Simulation summary

Compound  Space group  Method  Remark  Result
La5YN6 (lanthanum yttrium nitride)  C2/m  r2SCAN+SOC  The undoped crystal's own electrons and holes change the coefficient by 10 μV/K or more up to 10¹⁸ per cm³ at 300 K, up to 10²⁰ at 600 K and up to 10²⁰ at 900 K, and the second set's often at heavier doping and lower temperature too. Those values, of which some even have their sign reversed, hang on the gap, and on giving electrons and holes the same relaxation time. r2SCAN usually makes a gap too narrow. HSE06 gives these bands a gap of 0.74 eV  undoped Seebeck coefficient (best conducting, 300 K) -54 μV/K; undoped Seebeck coefficient (best conducting, 600 K) -41 μV/K; undoped Seebeck coefficient (best conducting, 900 K) -43 μV/K; undoped Seebeck coefficient (second, 300 K) -376 μV/K; undoped Seebeck coefficient (second, 600 K) -205 μV/K; undoped Seebeck coefficient (second, 900 K) -160 μV/K
CuAuTeSe3  P21/m  r2SCAN+SOC  The undoped crystal's own electrons and holes change the coefficient by 10 μV/K or more up to 10¹⁹ per cm³ at 300 K, up to 10²⁰ at 600 K and up to 10²⁰ at 900 K, and the second set's often at heavier doping and lower temperature too. Those values, of which some even have their sign reversed, hang on the gap, and on giving electrons and holes the same relaxation time. r2SCAN usually makes a gap too narrow. HSE06 gives these bands a gap of 0.37 eV  undoped Seebeck coefficient (600 K) -13 μV/K; undoped Seebeck coefficient (900 K) -24 μV/K
AuSb2S2  P2_1/m  r2SCAN+SOC  The undoped crystal's own electrons and holes change the coefficient by 10 μV/K or more up to 10²¹ per cm³ at 300 K, up to 10²¹ at 600 K and up to 10²¹ at 900 K, and the second set's often at heavier doping and lower temperature too. Those values hang on the overlap, and on giving electrons and holes the same relaxation time. r2SCAN can close a real gap. HSE06 gives these bands no gap  undoped Seebeck coefficient (third, 300 K) -3 μV/K; undoped Seebeck coefficient (third, 600 K) -5 μV/K; undoped Seebeck coefficient (third, 900 K) -20 μV/K
AsSeS  P2_1  r2SCAN+SOC  The undoped crystal's own electrons and holes change the coefficient by 10 μV/K or more up to 10¹⁸ per cm³ at 900 K, and the second set's often at heavier doping and lower temperature too. Those values hang on the gap, and on giving electrons and holes the same relaxation time. r2SCAN usually makes a gap too narrow. HSE06 gives these bands a gap of 1.90 eV  undoped Seebeck coefficient (900 K) 18 μV/K